{"compound": "SrCaCu2H6", "space_group": "C2/c, #15", "method": "r2SCAN", "calculated band gap [eV]": 1.13}
{"compound": "RuGe2", "space_group": "C2/m, #12", "system": "under uniaxial strain of +1% in the [100] direction", "method": "r2SCAN", "lowest optical phonon at the zone centre (negative if imaginary) [cm⁻¹]": 122.8}
{"compound": "Y2MgRh4Ga3", "space_group": "P-4m2, #115", "method": "r2SCAN", "plasma frequency [eV]": 3.98, "rms Fermi velocity [×10⁵ m/s]": 4.91, "resistivity times mean free path [×10⁻¹⁶ Ω m²]": 15.6, "lowest plasma frequency [eV]": 3.53, "highest plasma frequency [eV]": 4.19, "resistivity times mean free path along best axis [×10⁻¹⁶ Ω m²]": 13.9}
{"compound": "AuPt", "space_group": "P-6m2, #187", "method": "PBEsol", "density of states within about 0.2 eV of the Fermi level [states/eV per atom]": 1.274, "mean Fermi velocity [10⁵ m/s]": 3.071}
{"compound": "Na2PdO3", "space_group": "C2/m", "method": "r2SCAN", "mean on site force constant (Na) [N/m]": 85, "mean on site force constant (Pd) [N/m]": 521, "mean on site force constant (O) [N/m]": 194}
{"compound": "Hf2B", "space_group": "R3m, #160", "method": "HSE06", "calculated band gap [eV]": 0.00}
{"compound": "Be5SSe4", "space_group": "R3m", "method": "PBEsol", "bulk modulus [GPa]": 83}
{"compound": "Cs2SrV4O12", "space_group": "P4/mmm, #123", "method": "r2SCAN", "strongest infrared line [cm-1]": 846, "strongest infrared line's intensity [km/mol]": 9047, "total infrared intensity [km/mol]": 14680, "highest polar longitudinal frequency [cm-1]": 1025}
{"compound": "CaCuSbTe3", "space_group": "P21/m", "method": "r2SCAN+rVV10", "field gradient Vzz (Ca) [×10²¹ V/m²]": 0.82, "field gradient's asymmetry (Ca)": 0.15, "quadrupole coupling size (Ca) [MHz]": 0.806, "highest NQR line (Ca) [MHz]": 0.172, "field gradient Vzz (Cu) [×10²¹ V/m²]": 2.52, "field gradient's asymmetry (Cu)": 0.24}
{"compound": "cubic K2PdCl6 (111) with a zircon-type HfSiO4 (100) overlayer", "method": "r2SCAN+rVV10", "work of separation [J/m²]": 0.58, "shortest distance across [Å]": 2.63, "interface dipole [eV]": 1.20}
{"compound": "EuCo2As2", "space_group": "I4/mmm, #139", "system": "dilute Bi solute", "method": "r2SCAN", "remark": "it replaces Eu", "heat of solution at saturation [eV]": 1.13, "change of volume [Å³ per solute atom]": 4.0}
{"compound": "Sr2GeO4", "space_group": "Fddd", "method": "r2SCAN", "remark": "without LO-TO splitting", "top optical phonon [cm⁻¹]": 746}
{"compound": "Pb6Ge4Se4TeS5", "space_group": "Pm, #6", "method": "r2SCAN", "volume [Å³ per atom]": 26.5}
{"compound": "Mo5Ru3Ni2", "space_group": "Cm, #8", "system": "at a pressure of 7.5 GPa", "method": "HSE06", "calculated band gap [eV]": 0.00}
{"compound": "monoclinic LaNbO4 (010) with a tetragonal Nb5Ge3 (101) overlayer", "method": "r2SCAN+rVV10", "shortest distance across [Å]": 2.01, "interface dipole [eV]": 0.704}
{"compound": "NaBiTi2O6", "space_group": "R3", "method": "PBEsol", "volume [Å³ per atom]": 11.6}
{"compound": "SrRuSn3", "space_group": "I4mm, #107", "method": "r2SCAN", "electrons per atom (filled shells, Ru 4d)": 7.7, "band centre from the Fermi level (filled shells, Ru 4d) [eV]": -1.91, "electrons per atom (filled shells, Sn 5s)": 1.5, "band centre from the Fermi level (filled shells, Sn 5s) [eV]": -7.19, "electrons per atom (filled shells, Sn 5p)": 2.7, "band centre from the Fermi level (filled shells, Sn 5p) [eV]": -2.61}
{"compound": "In2Al2N3P", "space_group": "Cm, #8", "system": "+1.5% uniaxial deformation along [001], cell otherwise fixed", "method": "PET-OMat-S+D3(BJ) (machine-learned potential)", "lowest optical phonon at the zone centre (negative if imaginary) [cm⁻¹]": 85.17}
{"compound": "D022-TiGa3", "space_group": "I4/mmm, #139", "method": "r2SCAN", "density [g/cm³]": 6.91, "energy above competing phases [meV/atom]": -35, "cohesive energy [eV/atom]": 3.70, "states at Fermi level [per eV per atom]": 0.33}
{"compound": "GaAlCrF6", "space_group": "C2, #5", "method": "r2SCAN+U", "quadrupole coupling size (Al) [MHz]": 1.49, "highest NQR line (Al) [MHz]": 0.442, "field gradient Vzz (Cr) [×10²¹ V/m²]": -6.04, "field gradient's asymmetry (Cr)": 0.52, "quadrupole coupling size (Cr) [MHz]": 21.9, "highest NQR line (Cr) [MHz]": 11.4}
{"compound": "ZrRuFeGe", "space_group": "F-43m", "method": "vdW-DF-C09", "shear modulus (Hill average) [GPa]": 78.76, "Young's modulus (Hill average) [GPa]": 208.5, "elastic constant C11 [GPa]": 330.9, "elastic constant C12 [GPa]": 130.3, "elastic constant C44 [GPa]": 66.96, "Poisson's ratio (Hill average)": 0.324}
{"compound": "C14H10CuI2O5", "space_group": "P-1, #2", "method": "r2SCAN+rVV10", "field gradient Vzz (Cu) [×10²¹ V/m²]": -16.0, "field gradient's asymmetry (Cu)": 0.02, "quadrupole coupling size (Cu) [MHz]": 85.2, "highest NQR line (Cu) [MHz]": 42.6}
{"compound": "ZnHg2Te3", "space_group": "I212121", "method": "r2SCAN", "volume [Å³ per atom]": 29.7}
{"compound": "ordered SnTe0.2S0.8", "space_group": "C2/m, #12", "method": "r2SCAN+rVV10", "mean Bader charge (Sn) [e]": 0.98, "mean Bader charge (Te) [e]": -0.71, "mean Bader charge (S) [e]": -1.04}
{"compound": "HfZn", "space_group": "Pm-3m, #221", "system": "(100) slab", "method": "r2SCAN", "surface energy [J/m²]": 2.10}
{"compound": "PbTi(BO3)2", "space_group": "R-3, #148", "method": "HSE06", "calculated least direct gap [eV]": 4.16, "calculated band gap with spin-orbit coupling [eV]": 3.97, "density [g/cm³]": 5.40, "energy above competing phases [meV/atom]": 15}
{"compound": "Sn contact on Ge (110)", "method": "r2SCAN with HSE06 band edges", "electron barrier [eV]": 0.638, "hole barrier [eV]": 0.0150}
{"compound": "Hf5TiS6", "space_group": "P-62m, #189", "method": "r2SCAN", "energy of formation [eV per atom]": -1.70}
{"compound": "TiO2", "space_group": "Pmmn", "system": "carriers: both", "method": "a thermal average over PBEsol's bands (fitted to HSE06's, with spin-orbit coupling)", "electrons' conductivity mass on HSE06's bands [mₑ]": 1.919}
{"compound": "Ta3W", "space_group": "Immm, #71", "method": "r2SCAN", "rms displacement at 298 K (Ta, a) [Å]": 0.062, "rms displacement at 298 K (Ta, b) [Å]": 0.057, "rms displacement at 298 K (Ta, c) [Å]": 0.057, "rms displacement at 298 K (W, a) [Å]": 0.057, "rms displacement at 298 K (W, b) [Å]": 0.055, "rms displacement at 298 K (W, c) [Å]": 0.054}
{"compound": "Pt5Zn4Al", "space_group": "P4/mmm", "method": "r2SCAN", "mean Bader basin volume (Pt) [Å³]": 19.3, "mean Bader basin volume (Zn) [Å³]": 10.3, "mean Bader basin volume (Al) [Å³]": 4.5}
{"compound": "Hf2CoRhSb2", "space_group": "Pm, #6", "method": "r2SCAN with spin–orbit coupling", "valence spin splitting [meV]": 5, "valence spin splitting coefficient α [eV Å]": 0.08, "conduction spin splitting [meV]": 0.00, "conduction spin splitting coefficient α [eV Å]": 0.05}